Computed values

formula	space group	system	method	electron work function [eV]
ZrTaCSn	P3̄m1	(112̄0)-oriented surface, 8.2-Å-thick slab	HSE06	3.7
Ta₂Hf₃Se₁₀	C2/m	freestanding sheet, 1-layer-thick film	r²SCAN+rVV10	5.3
Bi₂In₃K₃	Cmcm	(011)-oriented surface	r2SCAN	3.2
MgZn2-type Os₂Sm	-	(0001)-oriented surface, terminated by a half-occupied layer of Os, with Sm beneath	r2SCAN	2.5
AuPtTi	P4/nmm	(001)-oriented surface, 8.5-Å-thick slab	TM	5.0
Zr5Ga	Cmmm	(110) surface, ending in Zr over Ga	r2SCAN	3.4
Cu₆CaGe₂	P4/mmm	(001)-oriented surface	r2SCAN	2.6
Ti₅ZrC₆	C2/m	(010)-oriented surface, 13.9-Å-thick slab	HSE06	4.2
AuLaSi	P6̄m2	(112̄0)-oriented surface, 4.3-Å-thick slab	r2SCAN	3.5
Hf2TaC3	Pnma	(203) surface	r2SCAN	3.5
Mo2MnB2	P4/mbm	(201) surface	r2SCAN	4.6
Au6Ag2In	C2/m	(010) surface, 8.3 Å film	r²SCAN+SOC	4.8